| Crystal | Symmetry | Method | Remark | Pugh ratio (K/G) | Longitudinal sound velocity v_L [km/s] | Transverse speed of sound [km/s] | Mean sound velocity v_m [km/s] | Debye temperature [K] | Minimum lattice thermal conductivity [W/m·K] |
|---|---|---|---|---|---|---|---|---|---|
| V2Ni8Rh | C2/m | r²SCAN | metallic, and in good metals electrons carry most of the heat | 2.17 | 6.37 | 3.41 | 3.80 | 507 | 1.5 |